DFT (LDA) predicts that GaScB2N4 [I-4m2] (remark: doubtful: it relaxed to a cell whose proportions differ from the given one's by over 8%) has a unit cell volume of 142.7 Å³ and a number of formula units Z of 2.
r²SCAN+rVV10 predicts that Rh2AsTe [P4mm] has a unit cell volume of 87.04 Å³ and a number of formula units Z of 1.
DFT-PBEsol gives Ba2Pd2SeS3 [C2] a unit cell volume (32 atoms) of 812.5 Å³ and a volume per atom of 25.39 Å³.
DFT (r2SCAN) gives Mn3Os2Ir4 [I4/mmm] a unit cell volume of 247.9 Å³, a number of atoms in the cell of 18 and a volume per atom of 13.77 Å³.